{"formula": "CdCrSnS₄", "sg": "Imma", "xc": "r2SCAN", "density of states at the Fermi energy [per eV per atom]": 0.25}
{"formula": "Cs₂K₂NaReO₆", "sg": "C2/m", "xc": "r2SCAN", "E above hull [meV per atom]": 38, "crystal binding energy relative to isolated atoms [eV per atom]": 4.18, "density [g/cm^3]": 5.03, "formation energy E_f calculated with spin–orbit coupling (SOC) [eV per atom]": -1.783}
{"formula": "cubic CdO2", "sg": "Pa-3", "xc": "r2SCAN", "Cd root mean square displacement (1D RMSD) at 0 K [Å]": 0.038, "O root mean square displacement (1D RMSD) at 0 K [Å]": 0.059}
{"formula": "CsK₂BP₂", "sg": "C2/c", "xc": "r2SCAN+rVV10 shifted to the HSE06 gap", "principal refractive index at 589 nm (axis inclined 42° to c)": 2.05, "refractive index along the b axis at 589 nm": 2.06, "principal refractive index at 589 nm (22° from a)": 3.00}